B2 C1 Fe2 Y2 [C2/m] by DFT (r2SCAN) -> Drude plasma frequency 2.59 eV, root-mean-square Fermi velocity 3.29 ×10⁵ m/s, ρ0λ product 25.2 ×10⁻¹⁶ Ω m², minimum unscreened plasma frequency 1.23 eV, largest principal value of ωp 3.92 eV, resistivity–mean free path product along the best axis 11.7 ×10⁻¹⁶ Ω m²
Cu1 Gd3 O6 [P-1] by hybrid DFT (HSE06) -> calculated min. direct gap 2.50 eV, calculated band gap in the presence of spin-orbit coupling 2.15 eV
tetragonal WSi2(001)/tetragonal NbP(001) junction by r²SCAN+rVV10 -> shortest film–substrate distance 2.52 Å
B5 Ni12 Si1 [Immm] by DFT (r2SCAN) -> Drude plasma frequency 2.78 eV, root-mean-square Fermi velocity 2.31 ×10⁵ m/s, ρ0λ product 16.0 ×10⁻¹⁶ Ω m², minimum unscreened plasma frequency 2.57 eV, largest principal value of ωp 3.12 eV, resistivity–mean free path product along the best axis 13.0 ×10⁻¹⁶ Ω m²